First-principles data

r2SCAN meta-GGA run on orthorhombic AlNi2Tb2 in Immm, #71 finished: K_0 = 97 GPa
HSE06 hybrid DFT run on rock-salt ScSe, under biaxial strain of +1.5% in the (110) plane finished: calculated energy band gap = 0.00 eV
r2SCAN meta-GGA run on monoclinic Ba3CeN6Th2 in C2/m, #12 finished: VB1–VB2 splitting = 0.18 eV
r2SCAN+U run on monoclinic BaF5Mo in C2/c, #15 finished: convex hull distance ΔE_hull = 45 meV atom⁻¹, calculated density = 3.98 g/cm^3
r2SCAN meta-GGA run on triclinic Cu2S3SeSnZn in P1, #1 finished: ω_LO,max = 347 cm⁻¹
r2SCAN with HSE06 band edges run on monoclinic Er3NdS6 in P21/m, #11, interstitial H (remark: 4f levels left out) finished: (+/-) transition level above the valence band = 1.42 eV, (+/-) transition level below the conduction band = 0.38 eV
r2SCAN meta-GGA run on monoclinic CaCu11Ni in C2/m, #12 finished: mean atomic volume = 12.9 A^3/atom
r2SCAN meta-GGA run on La2Ir2Cu in Immm finished: Cu quadrupolar coupling magnitude = 40.7 MHz, highest pure quadrupole resonance frequency of copper = 20.9 MHz
r2SCAN+rVV10 run on Sr6Te3Se2S in C2/m finished: electron effective mass m* = 0.38 m_0
r2SCAN+U run on orthorhombic F2HgNi in Fdd2, #43 finished: b-axis hole mass m_h,b = 0.30 m_0, hole effective mass along the a axis = 0.34 m_0, effective hole mass along the crystallographic c axis = 0.65 m_0
r2SCAN meta-GGA run on hexagonal Ga2HfPt4Sc in P-6m2, #187 finished: calculated energy gap including spin-orbit interaction = 0.00 eV
r2SCAN+U+rVV10 run on monoclinic Br6In2MnPb in P21/c, #14 finished: convex hull distance ΔE_hull = 40 meV atom⁻¹, calculated density = 5.14 g/cm^3, E_form (SOC) = -0.922 eV/atom
r2SCAN+U run on trigonal CrCmTeO6 in P-31c, #163 finished: principal component of the electric field gradient at the oxygen site = 9.63 ×10²¹ V/m², oxygen electric field gradient (EFG) asymmetry parameter = 0.66, O quadrupolar coupling magnitude = 5.96 MHz, highest pure quadrupole resonance frequency of oxygen = 1.67 MHz
r2SCAN+rVV10 run on NbTeF2 in P2/m finished: formation energy = -2.12 eV/atom
r2SCAN meta-GGA run on monoclinic CaO3S in P21/c, #14 finished: average self-force constant of Ca = 115 N/m, average self-force constant of S = 746 N/m, average self-force constant of O = 281 N/m
HSE06 + SOC run on sylvanite (AgAuTe4) finished: S_undoped(300 K) = -4 μV K⁻¹, S_undoped(600 K) = -17 μV K⁻¹, S_undoped(900 K) = -20 μV K⁻¹
r2SCAN meta-GGA run on orthorhombic AuCoCuLa2 in Cmcm, #63 finished: La 5d PDOS at E_F (states/eV/La atom) = 1.03, La 4f PDOS at E_F (states/eV/La atom) = 0.098, Co 3d PDOS at E_F (states/eV/Co atom) = 0.82, Cu 3d PDOS at E_F (states/eV/Cu atom) = 0.085, Au 5d PDOS at E_F (states/eV/Au atom) = 0.060
r2SCAN meta-GGA run on monoclinic BiCa2O6Rb3 in C2/m, #12 finished: mean atomic volume = 16.9 A^3/atom
r2SCAN+rVV10 shifted to the HSE06 gap run on Tl2SiS3 in P-1 finished: refractive index at 589 nm in a direction 19° from the a axis = 2.67, refractive index at 589 nm for light polarized at 28° to b = 2.70, n at 589 nm along the indicatrix axis 26° from the crystallographic c axis = 2.88
r2SCAN+rVV10 run on RbYSnCl6 in P312 finished: convex hull distance ΔE_hull = 53 meV atom⁻¹, E_coh = 3.95 eV/atom, calculated density = 2.81 g/cm^3, E_form (SOC) = -2.107 eV/atom
MACE-MPA-0 (machine-learned potential) run on triclinic Au8HfScZn2 in P-1, #2, under 4.5 GPa (remark: without LO-TO splitting) finished: ω_max(Γ) = 233 cm⁻¹
DFT (PBEsol) run on orthorhombic GeNNb3 in Cmcm, #63 finished: calculated density = 8.552 g/cm^3, average nearest-neighbor distance = 2.251 Å, cell parameter a = 3.307 Å, lattice parameter b = 10.45 Å, lattice parameter c = 8.211 Å, mean bond length between the Nb site and its 2 nearest neighbours = 2.167 Å
r2SCAN+SOC run on hexagonal C3MoSi2 in P63mc, #186 finished: mean density of states in a window of roughly ±0.4 eV centred on E_F = 0.288 states/eV per atom
PBEsol+SOC run on tetragonal AgFe2Mg3 in P4/mmm, #123 finished: magnetic moment per atom = 0.75 Bohr magnetons per atom